Calculated properties

Q: What does DFT (r2SCAN) give for CsS₂Sc₄Se₄ (P2/m, No. 10)?
A: The unit cell volume (Z = 1) is 295.2 Å³ and the volume per atom is 26.84 Å³.

Q: What does DFT (r2SCAN) give for Bi₈Ni₅Th₆ (I4̄, No. 82)?
A: The volume of the conventional unit cell (Z = 2) is 936.3 Å³.

Q: What does DFT (r2SCAN) give for K2B2S7 (C2/c)?
A: The cell volume (44 atoms) is 1012 Å³.

Task: estimate the DFT-PBEsol result for Ca₂MnO₃ (Immm, No. 71).
Answer: cell volume V (12 atoms) 150.0 Å³ and volume per atom 12.50 Å³

Q: What does r2SCAN+rVV10 give for AlSiTe₃ (P3̄1m, No. 162)?
A: The unit cell volume (10 atoms) is 291.6 Å³.

Q: What does DFT (r2SCAN) give for Cl₄CsIn₂Tl (P2/m, No. 10)?
A: The cell volume (8 atoms) is 282.2 Å³.

Q: What does DFT (r2SCAN) give for Ca₃Ge₄Pd₄ (Immm, No. 71)?
A: The cell volume V (Z = 2) is 447.9 Å³ and the volume per atom is 20.36 Å³.

Task: estimate the DFT (r2SCAN) result for As₃CuHf₅ (P6₃/mcm, No. 193).
Answer: unit-cell volume 317.2 Å³ and number of formula units Z 2